First-principles data

Pt2CoAl3 (P4/mmm, no. 123) | GGA-PBEsol | unit cell volume 79.57 Å³ | number of formula units Z 1
Zr3Ti3N (P1) | GGA-PBEsol | unit cell volume (7 atoms) 122.2 Å³
Cs2SiH6 (Fm-3m, no. 225) | r²SCAN | unit-cell volume 619.2 Å³ | number of atoms in the cell 36
Sr3MgCdAs2Se2 (P2/m) | r²SCAN+rVV10 | volume of the conventional unit cell (18 atoms) 493.9 Å³ | volume per atom 27.44 Å³
Cd2SnCuO4 (P4mm, no. 99) | PBE+D3 | unit cell volume (8 atoms) 118.2 Å³ | volume per atom 14.77 Å³
AlGa2 (Fd-3m) | r²SCAN | unit cell volume (24 atoms) 428.5 Å³ | volume per atom 17.85 Å³
Pd2AuH2 (I4/mmm, no. 139) | r²SCAN | volume of the unit cell (Z = 2) 105.0 Å³
ZrSnO4 (Cmmm, no. 65) | HSE06 | unit cell volume (Z = 2) 149.0 Å³
Pt3Mn4 (R3, no. 146) | HSE06 (remark: not the ground state) | unit cell volume (hexagonal axes) 338.4 Å³ | number of atoms in the cell 21
C13H18N2O4 (P-1, no. 2) | r²SCAN+rVV10 | cell volume V 623.8 Å³ | number of formula units Z 2
SnTiSi2O8 (Pmmm, no. 47) | MACE-MPA-0 (machine-learned potential) | volume of the unit cell 118.4 Å³ | number of formula units Z 1
B7P2Bi3Sb2 (R3m, no. 160) | HSE06 | unit-cell volume (hexagonal axes) 713.3 Å³ | number of atoms in the cell 42
AgLiTa2O6 (Cmmm, no. 65) | GGA-PBE | unit cell volume (Z = 2) 242.5 Å³
Fe3Co2Ni (P2/m, no. 10) | GGA-PBE | unit cell volume (Z = 1) 69.30 Å³ | volume per atom 11.55 Å³
Al2Ga2TeSeS2 (Cm) | rev-vdW-DF2 | cell volume 398.9 Å³ | number of atoms in the cell 16 | volume per atom 24.93 Å³
Pd3Cu2Ge (Cmmm, no. 65) | GGA-PBEsol | unit cell volume (12 atoms) 161.3 Å³
Ba2SrGaO (P4/mmm, no. 123) | r²SCAN+rVV10 | unit cell volume (Z = 1) 149.4 Å³ | volume per atom 29.89 Å³
Hf5B2 (C2/c, no. 15) | r²SCAN | cell volume V (Z = 4) 483.8 Å³
Cd3In4Al (I4/mmm, no. 139) | r²SCAN+rVV10 | unit cell volume (16 atoms) 366.9 Å³
TlUH2F8 (P-1, no. 2) | r²SCAN+rVV10 | unit-cell volume (Z = 1) 177.7 Å³ | volume per atom 14.81 Å³
Cu4GaAl (C2/m) | r²SCAN | volume of the unit cell (12 atoms) 148.6 Å³ | volume per atom 12.38 Å³
KMoOCl2F3 (P-1, no. 2) | rev-vdW-DF2 | unit cell volume 315.2 Å³ | number of formula units Z 2
Ga2Sb2SeSTe4 (Imm2, no. 44) | PET-OMat-S (machine-learned potential) | unit-cell volume (20 atoms) 552.4 Å³
Ag3Hg (Pm-3m, no. 221) | r²SCAN+rVV10 | unit-cell volume 72.12 Å³ | number of formula units Z 1